Computed values

crystal  space group  case  theory  remark  result
LiH2F3  Pnma, No. 62  -  r²SCAN+rVV10  -  volume per atom 8 A^3/atom
ruthenium aluminide (110) contact to monolayer lead iodide  -  -  r²SCAN+rVV10  the sheet didn't stay whole  energy per unit area to separate the interface into unrelaxed slabs 1.069 J m⁻²; vertical distance between the monolayer and the surface 2.629 angstrom; contact work function 4.816 eV; vacuum level with the sheet relative to that without it -0.260 eV
Sr3YbMn2O8  Amm2, No. 38  -  r²SCAN+U  -  spin polarization of the current 100 %
SrLaCuSi3  Fmmm, No. 69  -  DFT-r2SCAN  -  formation enthalpy -0.7 eV/atom
amorphous La0.5Hf0.2Y0.16Ta0.14O1.74  -  -  r²SCAN+rVV10  a learned potential made the glass  mass per unit volume 7.00 g/cm^3
CsLi2CeCl6  R-3, No. 148  -  r²SCAN+U  -  occupied Cl 3p band centre relative to the VBM -3.06 eV
CuZnGaSe3  Cm, No. 8  Zn antisite on the Ga site, in the growth that favours it most  r²SCAN with HSE06 band edges  further charges may be stable  formation energy for EF in the middle of the band gap -0.08 eV
InGaO3 II  -  -  r²SCAN+rVV10  -  bulk modulus 202 GPa
NbAl  P21/m, No. 11  -  DFT-r2SCAN  -  interband contribution to ε2 at 0.5 eV 40; interband contribution to ε2 at 0.75 eV 34; interband contribution to ε2 at 1 eV 30; interband contribution to ε2 at 1.25 eV 28; interband contribution to ε2 at 1.5 eV 26; interband contribution to ε2 at 2 eV 23
Sc2NiAs2  P63/mmc, No. 194  -  DFT-r2SCAN  -  L* (CIELAB colour) 71; CIE 1976 a* coordinate -3; b* coordinate in CIELAB colour space 0.00; C*ab 3
FeGa2S4  I-42m, No. 121  -  DFT-r2SCAN  -  bulk modulus 50 GPa
SrAgAuGe  Pmm2  -  DFT-r2SCAN  -  volume per atom 23 A^3/atom
YNiSn3  I4mm, No. 107  -  DFT-r2SCAN  -  interband contribution to ε2 at 3 eV 16; interband contribution to ε2 at 5 eV 7.7
NiBe3  P3m1, No. 156  -  isotropic Eliashberg theory in r²SCAN  -  Tc (iso. Eliashberg, r2SCAN, incl. any SOC correction) 0.0 K
Sc2PdIn  P4/mmm, No. 123  (103) surface plane  DFT-r2SCAN  perhaps lowered by a distortion  surface formation energy 1.2 J m⁻²
Al5P2AsSb2  R3m, No. 160  -  DFT-r2SCAN  -  volume per atom 24 A^3/atom